We ran r²SCAN+rVV10 on CaAgSnTe$_3$ (P2$_1$/m, #11) and found that its principal component of the electric field gradient at the silver site is 2.29 ×10²¹ V/m², its EFG asymmetry parameter η at the Ag site is 0.61, its principal component of the electric field gradient at the calcium site is -0.52 ×10²¹ V/m², its EFG asymmetry parameter η at the Ca site is 0.93, its modulus of the calcium nuclear quadrupole coupling e²Qq/h is 0.514 MHz and its highest NQR transition frequency for Ca is 0.100 MHz.